Computed values

| crystal | space group | functional | result |
|---|---|---|---|
| Cu4NbS4Cl | Ima2, No. 46 | r2SCAN+rVV10 | conventional cell volume 748.0 Å³; number of formula units Z 4; volume per atom 18.70 Å³ |
| SrLaFe2O6 | R32, No. 155 | PET-OMat-S (machine-learned potential) | conventional cell volume (hexagonal axes, Z = 3) 363.9 Å³ |
| BiNbTe4 | P-6m2 | PBE+D3(BJ) | conventional cell volume 167.0 Å³; number of atoms in the cell 6; volume per atom 27.84 Å³ |
| Y4Ga2O9 | C2/m, No. 12 | hybrid DFT (HSE06) | conventional cell volume (30 atoms) 370.5 Å³ |
| AuCu2Sn | Pmmn, No. 59 | DFT (r2SCAN) | conventional cell volume (8 atoms) 126.0 Å³ |
| CuRu5Pt2Zn2 | C2, No. 5 | DFT (r2SCAN) | conventional cell volume 274.6 Å³; number of atoms in the cell 20 |
| Ru4CuNi | P3m1, No. 156 | DFT (r2SCAN) | conventional cell volume 77.28 Å³; number of formula units Z 1 |
| rutile GeO2 | P4_2/mnm, No. 136 | SevenNet-0 (machine-learned potential) | conventional cell volume (Z = 2) 58.49 Å³; volume per atom 9.748 Å³ |